DFT results

Formula; Space group; Theory; Remark; Result
Be₂Ge; Fm3̄m, no. 225; PBEsol; -; "conventional cell volume 151.6 Å³; number of atoms in the cell 12; volume per atom 12.63 Å³"
CaCl2-type CaBr2; Pnnm; PBE; -; "volume of the conventional unit cell 204.2 Å³; number of atoms in the cell 6; volume per atom 34.03 Å³"
LaCu₂; P6/mmm, no. 191; r²SCAN0; -; "cell volume V (Z = 1) 63.00 Å³; volume per atom 21.00 Å³"
Ti₂PdZn₂; Cmmm, no. 65; r2SCAN; -; "unit cell volume (10 atoms) 151.6 Å³; volume per atom 15.16 Å³"
LiInC₁₂; P6/mmm, no. 191; MACE-MPA-0 (machine-learned potential); doubtful: it relaxed to a cell whose proportions differ from the given one's by over 8%; "volume of the conventional unit cell 156.7 Å³; number of atoms in the cell 14"
AuI₂; P2₁/c, no. 14; r²SCAN+rVV10; -; "volume of the unit cell 196.4 Å³; number of formula units Z 2"
SbH₄I; P4/nmm, no. 129; vdW-DF3-opt1; -; cell volume (12 atoms) 200.2 Å³
cesium calcium chloride (CsCaCl₃); P6₃/mmc, no. 194; PET-OMAD-S+D3(BJ) (machine-learned potential); -; "volume of the unit cell (10 atoms) 294.4 Å³; volume per atom 29.44 Å³"
HfNb3O8; P-42m; PBEsol; -; unit cell volume (Z = 1) 127.4 Å³
Ta₇V; R3̄m, no. 166; r2SCAN; -; conventional cell volume (hexagonal axes, 24 atoms) 421.2 Å³
chalcopyrite copper aluminum ditelluride; -; LDA; -; "cell volume 417.1 Å³; number of atoms in the cell 16; volume per atom 26.07 Å³"
LiCa₅Hg₅Sn; Imm2, no. 44; r2SCAN; -; "cell volume V (24 atoms) 612.8 Å³; volume per atom 25.53 Å³"
PtAu; P6̄m2, no. 187; PBE; -; "conventional cell volume 33.48 Å³; number of atoms in the cell 2"
Th₂Cu; I4/mcm, no. 140; PET-OMat-S (machine-learned potential); -; volume of the unit cell (Z = 4) 308.4 Å³
Ga₄Te₃Se₃; P1, no. 1; r2SCAN; -; "cell volume V 289.4 Å³; number of formula units Z 1"
MoPtSi; F-43m; r2SCAN; -; conventional cell volume (Z = 4) 204.7 Å³